Crystal  Space group  Theory  Result
LaCe₂Y₃S₆  C2/m  DFT-r2SCAN  energy above the convex hull 1 meV/atom; energy of cohesion 5.83 eV per atom; electronic DOS g(E_F) 0.60 per eV per atom; bare electronic specific heat coefficient γ 17.0 mJ/(mol K²); D_calc 5.31 g cm⁻³
Ca₂Rh₃Si  R3̄m  DFT-r2SCAN  energy above the convex hull 0.0 meV/atom; energy of cohesion 4.93 eV per atom; electronic DOS g(E_F) 0.43 per eV per atom; bare electronic specific heat coefficient γ 6.12 mJ/(mol K²); D_calc 6.76 g cm⁻³
V₄Ge₂N  Pbam  DFT-r2SCAN  energy above the convex hull 35 meV/atom; energy of cohesion 5.13 eV per atom; electronic DOS g(E_F) 0.49 per eV per atom; bare electronic specific heat coefficient γ 8.05 mJ/(mol K²); D_calc 6.80 g cm⁻³
RuAl12  Im-3  DFT-r2SCAN  energy above the convex hull 5 meV/atom; energy of cohesion 3.98 eV per atom; electronic DOS g(E_F) 0.26 per eV per atom; bare electronic specific heat coefficient γ 7.9 mJ/(mol K²); D_calc 3.39 g cm⁻³
Mn9Co4Ga11  Cm  DFT-r2SCAN  energy above the convex hull 98 meV/atom; energy of cohesion 3.44 eV per atom; electronic DOS g(E_F) 0.49 per eV per atom; bare electronic specific heat coefficient γ 27.6 mJ/(mol K²); D_calc 7.50 g cm⁻³
SrAu₂InAl  P4/nmm  DFT-r2SCAN  energy above the convex hull 0.0 meV/atom; energy of cohesion 3.61 eV per atom; electronic DOS g(E_F) 0.43 per eV per atom; bare electronic specific heat coefficient γ 5.10 mJ/(mol K²); D_calc 9.04 g cm⁻³; heat of formation with spin-orbit effects included -0.704 eV per atom
HfPdAgAl  F4̄3m  DFT-r2SCAN  energy above the convex hull 102 meV/atom; energy of cohesion 4.71 eV per atom; electronic DOS g(E_F) 0.36 per eV per atom; bare electronic specific heat coefficient γ 3.40 mJ/(mol K²); D_calc 10.31 g cm⁻³; heat of formation with spin-orbit effects included -0.474 eV per atom
MoPt2-type WPt₂  -  DFT-r2SCAN  energy above the convex hull 0.0 meV/atom; energy of cohesion 6.79 eV per atom; electronic DOS g(E_F) 0.55 per eV per atom; bare electronic specific heat coefficient γ 3.90 mJ/(mol K²); D_calc 20.95 g cm⁻³; heat of formation with spin-orbit effects included -0.321 eV per atom
Mn₄AlSnC₂  P6̄m2  DFT-r2SCAN  energy above the convex hull 105 meV/atom; energy of cohesion 4.41 eV per atom; electronic DOS g(E_F) 0.51 per eV per atom; bare electronic specific heat coefficient γ 9.60 mJ/(mol K²); D_calc 6.53 g cm⁻³; heat of formation with spin-orbit effects included -0.036 eV per atom
LaMg₃Ag₂  C2/m  DFT-r2SCAN  energy above the convex hull 58 meV/atom; energy of cohesion 2.64 eV per atom; electronic DOS g(E_F) 0.72 per eV per atom; bare electronic specific heat coefficient γ 10.20 mJ/(mol K²); D_calc 4.97 g cm⁻³
NbNi₉Si₂  P4/mmm  DFT-r2SCAN  energy above the convex hull 21 meV/atom; energy of cohesion 5.17 eV per atom; electronic DOS g(E_F) 0.33 per eV per atom; bare electronic specific heat coefficient γ 9.2 mJ/(mol K²); D_calc 8.55 g cm⁻³
Pd₅PtSn₄  Immm  DFT-r2SCAN  energy above the convex hull 93 meV/atom; energy of cohesion 4.37 eV per atom; electronic DOS g(E_F) 0.27 per eV per atom; bare electronic specific heat coefficient γ 6.4 mJ/(mol K²); D_calc 10.81 g cm⁻³; heat of formation with spin-orbit effects included -0.435 eV per atom
CaCoSn₂  Cmcm  DFT-r2SCAN  energy above the convex hull 105 meV/atom; energy of cohesion 3.64 eV per atom; electronic DOS g(E_F) 0.40 per eV per atom; bare electronic specific heat coefficient γ 3.76 mJ/(mol K²); D_calc 6.57 g cm⁻³; heat of formation with spin-orbit effects included -0.306 eV per atom
W₂Rh₂Pt  C2/c  DFT-r2SCAN  energy above the convex hull 98 meV/atom; energy of cohesion 6.66 eV per atom; electronic DOS g(E_F) 0.67 per eV per atom; bare electronic specific heat coefficient γ 7.95 mJ/(mol K²); D_calc 17.3 g cm⁻³; heat of formation with spin-orbit effects included -0.153 eV per atom
ZrNbB₄  Immm  DFT-r2SCAN  energy above the convex hull 6 meV/atom; energy of cohesion 7.06 eV per atom; electronic DOS g(E_F) 0.24 per eV per atom; bare electronic specific heat coefficient γ 3.42 mJ/(mol K²); D_calc 6.47 g cm⁻³
Co₂PdSe₄  C2/m  DFT-r2SCAN  energy above the convex hull 52 meV/atom; energy of cohesion 3.68 eV per atom; electronic DOS g(E_F) 0.51 per eV per atom; bare electronic specific heat coefficient γ 8.33 mJ/(mol K²); D_calc 7.23 g cm⁻³
BaPd₃Al₂  P6/mmm  DFT-r2SCAN  energy above the convex hull 19 meV/atom; energy of cohesion 4.39 eV per atom; electronic DOS g(E_F) 0.26 per eV per atom; bare electronic specific heat coefficient γ 3.72 mJ/(mol K²); D_calc 7.32 g cm⁻³
Y₃Pd₃Cu  Imm2  DFT-r2SCAN  energy above the convex hull 55 meV/atom; energy of cohesion 4.82 eV per atom; electronic DOS g(E_F) 0.47 per eV per atom; bare electronic specific heat coefficient γ 7.70 mJ/(mol K²); D_calc 7.26 g cm⁻³
Mg2PtZn6  P-3m1  DFT-r2SCAN  energy above the convex hull 77 meV/atom; energy of cohesion 2.24 eV per atom; electronic DOS g(E_F) 0.32 per eV per atom; bare electronic specific heat coefficient γ 6.75 mJ/(mol K²); D_calc 7.28 g cm⁻³; heat of formation with spin-orbit effects included -0.245 eV per atom
NbV₂Rh₃  P4/mmm  DFT-r2SCAN  energy above the convex hull 43 meV/atom; energy of cohesion 5.78 eV per atom; electronic DOS g(E_F) 0.73 per eV per atom; bare electronic specific heat coefficient γ 10.32 mJ/(mol K²); D_calc 9.76 g cm⁻³
TaNiP  P2₁/m  DFT-r2SCAN  energy above the convex hull 59 meV/atom; energy of cohesion 6.08 eV per atom; electronic DOS g(E_F) 0.50 per eV per atom; bare electronic specific heat coefficient γ 3.57 mJ/(mol K²); D_calc 11.7 g cm⁻³; heat of formation with spin-orbit effects included -0.749 eV per atom
Sc₂RhPt  P4/mmm  DFT-r2SCAN  energy above the convex hull 20 meV/atom; energy of cohesion 5.97 eV per atom; electronic DOS g(E_F) 0.47 per eV per atom; bare electronic specific heat coefficient γ 4.40 mJ/(mol K²); D_calc 9.39 g cm⁻³; heat of formation with spin-orbit effects included -1.164 eV per atom
CrAu₆In  P4/mmm  DFT-r2SCAN  energy above the convex hull 31 meV/atom; energy of cohesion 3.39 eV per atom; electronic DOS g(E_F) 0.30 per eV per atom; bare electronic specific heat coefficient γ 5.60 mJ/(mol K²); D_calc 15.75 g cm⁻³; heat of formation with spin-orbit effects included -0.093 eV per atom
La6Ag3Zn  P21/m  DFT-r2SCAN  energy above the convex hull 32 meV/atom; energy of cohesion 3.57 eV per atom; electronic DOS g(E_F) 0.96 per eV per atom; bare electronic specific heat coefficient γ 22.7 mJ/(mol K²); D_calc 6.85 g cm⁻³
Hf₄TaRu₅  P4/mmm  DFT-r2SCAN  energy above the convex hull 17 meV/atom; energy of cohesion 7.25 eV per atom; electronic DOS g(E_F) 0.38 per eV per atom; bare electronic specific heat coefficient γ 8.9 mJ/(mol K²); D_calc 14.01 g cm⁻³; heat of formation with spin-orbit effects included -0.770 eV per atom
CoNi₇Cu₄  P3̄m1  DFT-r2SCAN  energy above the convex hull 39 meV/atom; energy of cohesion 4.37 eV per atom; electronic DOS g(E_F) 0.97 per eV per atom; bare electronic specific heat coefficient γ 27.6 mJ/(mol K²); D_calc 9.28 g cm⁻³
La₂MnPt₃Ge₄  P4̄m2  DFT-r2SCAN  energy above the convex hull 0.0 meV/atom; energy of cohesion 5.33 eV per atom; electronic DOS g(E_F) 0.41 per eV per atom; bare electronic specific heat coefficient γ 9.6 mJ/(mol K²); D_calc 10.26 g cm⁻³; heat of formation with spin-orbit effects included -0.955 eV per atom
LaAg6Si2  P4/mmm  DFT-r2SCAN  energy above the convex hull 41 meV/atom; energy of cohesion 3.62 eV per atom; electronic DOS g(E_F) 0.33 per eV per atom; bare electronic specific heat coefficient γ 7.11 mJ/(mol K²); D_calc 8.29 g cm⁻³
Au₂InAl₂  P6₃/mmc  DFT-r2SCAN  energy above the convex hull 15 meV/atom; energy of cohesion 3.67 eV per atom; electronic DOS g(E_F) 0.35 per eV per atom; bare electronic specific heat coefficient γ 4.15 mJ/(mol K²); D_calc 9.46 g cm⁻³; heat of formation with spin-orbit effects included -0.423 eV per atom
CoRuIr  Cmcm  DFT-r2SCAN  energy above the convex hull 86 meV/atom; energy of cohesion 6.00 eV per atom; electronic DOS g(E_F) 1.05 per eV per atom; bare electronic specific heat coefficient γ 7.41 mJ/(mol K²); D_calc 15.02 g cm⁻³; heat of formation with spin-orbit effects included 0.041 eV per atom
Cs2HgF  C2/m  r²SCAN+rVV10  energy above the convex hull 52 meV/atom; energy of cohesion 2.32 eV per atom; electronic DOS g(E_F) 0.54 per eV per atom; bare electronic specific heat coefficient γ 5.08 mJ/(mol K²); D_calc 5.27 g cm⁻³; heat of formation with spin-orbit effects included -1.539 eV per atom
La₂CoGe₂  C2/m  DFT-r2SCAN  energy above the convex hull 80 meV/atom; energy of cohesion 4.75 eV per atom; electronic DOS g(E_F) 0.59 per eV per atom; bare electronic specific heat coefficient γ 6.90 mJ/(mol K²); D_calc 6.84 g cm⁻³